[PET-OMat-S (machine-learned potential)] trigonal SbGaPAs (P3m1): unit cell volume = 114.9 Å³, number of formula units Z = 1, volume per atom = 28.72 Å³